Ta2W4Mo (R-3m) | DFT-r2SCAN | energy above the ground-state hull 0.0 meV atom⁻¹ | E_coh 7.76 eV/atom | density of states at the Fermi energy 0.37 per eV per atom | unrenormalized Sommerfeld coefficient γ0 6.09 mJ/(mol K²) | ρ 17.29 g/cm³ | formation energy per atom including spin-orbit coupling -0.126 eV/atom
tetragonal Gd-Cu-Cd compound Gd2Cu2Cd (#127) | DFT-r2SCAN | energy above the ground-state hull 11 meV atom⁻¹ | E_coh 3.64 eV/atom | density of states at the Fermi energy 0.73 per eV per atom | unrenormalized Sommerfeld coefficient γ0 8.65 mJ/(mol K²) | ρ 8.56 g/cm³
TiSi (Cmcm) | PBEsol+DMFT | electronic specific heat coefficient 1.888 mJ/(mol K²)
hexagonal Hf-Ni-Rh-Ga compound Hf3Ni2RhGa3 (#189) | DFT-r2SCAN | energy above the ground-state hull 22 meV atom⁻¹ | E_coh 5.43 eV/atom | density of states at the Fermi energy 0.38 per eV per atom | unrenormalized Sommerfeld coefficient γ0 8.10 mJ/(mol K²) | ρ 11.36 g/cm³ | formation energy per atom including spin-orbit coupling -0.721 eV/atom
Ti2TaTe6 (C2/m) | r²SCAN+rVV10 | energy above the ground-state hull 11 meV atom⁻¹ | E_coh 4.37 eV/atom | density of states at the Fermi energy 0.49 per eV per atom | unrenormalized Sommerfeld coefficient γ0 10.44 mJ/(mol K²) | ρ 7.01 g/cm³ | formation energy per atom including spin-orbit coupling -0.681 eV/atom
cubic Ti-Ag-Cu compound TiAgCu4 (#216) | PBEsol+DMFT | electronic specific heat coefficient 15.186 mJ/(mol K²)
hexagonal Y-Sc compound YSc5 (#189) | DFT-r2SCAN | energy above the ground-state hull 22 meV atom⁻¹ | E_coh 4.02 eV/atom | density of states at the Fermi energy 0.81 per eV per atom | unrenormalized Sommerfeld coefficient γ0 11.46 mJ/(mol K²) | ρ 3.30 g/cm³
tetragonal Sc-Pd-Ga compound Sc3PdGa2 (#123) | PBEsol+DMFT | electronic specific heat coefficient 5.886 mJ/(mol K²)